When wurtz-kesterite ZnCu2SiS4 is calculated with HSE06 hybrid DFT, the unit cell volume is 293.9 Å³ and the number of formula units Z is 2.

When AlTh2LiSi2 (space group P-6m2, hexagonal) is calculated with r2SCAN meta-GGA, the unit-cell volume (Z = 1) is 128.5 Å³.